Calculated properties

When CsFeMo2O8 [P-3m1] is calculated with SCAN, the cell volume is 223.8 Å³, the number of formula units Z is 1 and the volume per atom is 18.65 Å³.

We ran r2SCAN on Ta2Co3Al3 [P4mm] and found that its unit cell volume is 108.8 Å³, its number of atoms in the cell is 8 and its volume per atom is 13.60 Å³.

When YSc2Ga2N5 [R-3m] is calculated with MACE-MPA-0 (machine-learned potential), the unit cell volume (hexagonal axes, 30 atoms) is 340.5 Å³ and the volume per atom is 11.35 Å³.

We ran r2SCAN on Hf₂VC₃ [#12] and found that its unit cell volume is 134.9 Å³ and its number of atoms in the cell is 12.

When NbCoPt₂ [#139] is calculated with r²SCAN+rVV10, the cell volume V is 116.8 Å³, the number of formula units Z is 2 and the volume per atom is 14.60 Å³.

We ran PBEsol on Sn₆S₃Te₂Se [#8] and found that its unit cell volume is 634.3 Å³ and its number of atoms in the cell is 24.

When KNbO₃ [#12] is calculated with PBE, the cell volume V is 325.5 Å³, the number of formula units Z is 4 and the volume per atom is 16.27 Å³.

We ran PBEsol on ordered Ba₀.₇₅Sr₀.₂₅O [#38] (remark: doubtful: two programs disagree under PBEsol) and found that its unit cell volume (16 atoms) is 405.1 Å³.

When Na₂LiAlF₆ [#225] is calculated with PBE, the volume of the unit cell is 444.9 Å³ and the number of formula units Z is 4.

When KIrS₂ [#166] is calculated with r2SCAN, the unit cell volume (hexagonal axes, 12 atoms) is 239.5 Å³.

We ran MEAM (force field) on V₄Pd [#69] and found that its unit cell volume (20 atoms) is 282.4 Å³.

We ran r2SCAN on Nb₆WZn [#139] and found that its unit cell volume (Z = 2) is 277.5 Å³.

When CePO4 [P21/c] is calculated with AM05, the unit cell volume is 299.0 Å³ and the number of formula units Z is 4.

We ran r2SCAN on LaPt₂Au₁₀ [#69] and found that its unit cell volume (52 atoms) is 984.9 Å³.

We ran PBE0 on TiVF₆ [#225] and found that its unit cell volume is 483.2 Å³ and its number of formula units Z is 4.

We ran Tersoff (force field) on SiO₂ [#15] and found that its volume of the unit cell is 383.8 Å³, its number of formula units Z is 8 and its volume per atom is 15.99 Å³.